DFT results

| formula | space group | theory | result |
|---|---|---|---|
| Al2S3 | R-3c | r2SCAN+rVV10 | cell volume (hexagonal axes, Z = 6) 512.4 Å³ |
| AlSe$_{4}$W | Cmmm, orthorhombic | SOGGA | cell volume 258.8 Å³; number of formula units Z 2 |
| Rb2AgInF6 | Fm-3m | DFT-PBEsol | conventional cell volume (40 atoms) 704.7 Å³; volume per atom 17.62 Å³ |
| Sc2PN | P4/mmm | AM05 | cell volume 59.23 Å³; number of atoms in the cell 4 |
| Al$_{12}$MgZn$_{3}$ | P4/mmm, tetragonal | DFT-r2SCAN | volume of the conventional unit cell 257.3 Å³; number of formula units Z 1; volume per atom 16.08 Å³ |
| F$_{7}$K$_{3}$Y | Cm, monoclinic | DFT-r2SCAN | unit cell volume (Z = 2) 397.8 Å³ |
| Ag$_{2}$Rh$_{5}$ | I4/mmm, tetragonal | DFT-HSE06 | cell volume 204.5 Å³; number of atoms in the cell 14 |
| CHfMoO | P3m1, trigonal | PET-OMAD-S (machine-learned potential) | cell volume V (Z = 1) 44.57 Å³; volume per atom 11.14 Å³ |
| C$_{3}$Mg$_{2}$ | C2/m, monoclinic | DFT-r2SCAN | unit cell volume (10 atoms) 108.4 Å³ |
| I$_{4}$K$_{2}$O$_{11}$ | P1, triclinic | DFT-HSE06 | cell volume 329.6 Å³; number of atoms in the cell 17 |
| rorisite (CaFCl) | P4/nmm | r2SCAN+rVV10 | unit cell volume (6 atoms) 101.1 Å³ |
| InAuAlAs3 | Cm | DFT-r2SCAN | conventional cell volume (Z = 2) 301.0 Å³ |
| HfO | P-62m | DFT-HSE06 | unit cell volume 74.56 Å³; number of formula units Z 3 |
| SiZr$_{2}$ | I4/mcm, tetragonal | PET-OMat-S (machine-learned potential) | unit cell volume 233.7 Å³; number of atoms in the cell 12; volume per atom 19.47 Å³ |
| NbP | P-6m2, hexagonal | SCAN | conventional cell volume (2 atoms) 31.76 Å³; volume per atom 15.88 Å³ |
| hexagonal Si$_{2}$Ta | - | r2SCAN+SOC | volume of the unit cell (Z = 3) 129.6 Å³ |
| HNNb | Pmn2$_{1}$, orthorhombic | DFT-PBEsol | cell volume 55.06 Å³; number of formula units Z 2 |
| AsCuTe$_{2}$ | Cm, monoclinic | DFT-HSE06 | volume of the unit cell 219.2 Å³; number of atoms in the cell 8; volume per atom 27.40 Å³ |
| Mo$_{3}$Nb$_{4}$Pt | Pmmm, orthorhombic | DFT-r2SCAN | volume of the conventional unit cell (Z = 1) 133.5 Å³ |
| HfZrO4 | I41/a | DFT-PBEsol | unit-cell volume (24 atoms) 262.7 Å³ |
| GeBi3SbTe7 | P3m1 | rVV10 | unit-cell volume (12 atoms) 412.3 Å³ |
| MoNi$_{2}$Se$_{5}$ | P3m1, trigonal | r2SCAN+rVV10 | volume of the unit cell 1219 Å³; number of atoms in the cell 64; volume per atom 19.04 Å³ |
| Ag$_{3}$Cu | P4/mmm, tetragonal | WC | unit cell volume 62.12 Å³; number of atoms in the cell 4 |
| CsLiO$_{4}$S | Pnma, orthorhombic | DFT-PBE | cell volume V 479.9 Å³; number of atoms in the cell 28 |